Simulation summary

the bands' velocities (r²SCAN, with PBEsol's spin-orbit correction) predicts that Ti$_3$WC$_4$ (space group Pm$\bar{3}$m) has a ħω_p (r2SCAN, incl. any SOC correction) of 5.72 eV.
the bands' velocities (r²SCAN, with PBEsol's spin-orbit correction) gives ZrTe$_3$ (space group P2$_1$/m) a ħω_p (r2SCAN, incl. any SOC correction) of 2.50 eV.
the bands' velocities (r²SCAN, with PBEsol's spin-orbit correction) predicts that HfSi$_2$ (space group Fddd) (spin-orbit: if heavy) has a ħω_p (r2SCAN, incl. any SOC correction) of 5.83 eV.